Computed values

- Zn₆VO₄(PO₄)₃ (P1): r²SCAN elastic constant C44 27.0 GPa, elastic constant C55 26.4 GPa, elastic constant C66 26.5 GPa, elastic constant C14 4.2 GPa, elastic constant C15 -1.5 GPa, elastic constant C16 -1.0 GPa